Simulation summary

Zr5TaRh6 (C2/m) by r²SCAN => permittivity at 633 nm (ε1) 5.7, permittivity at 633 nm (ε2) 24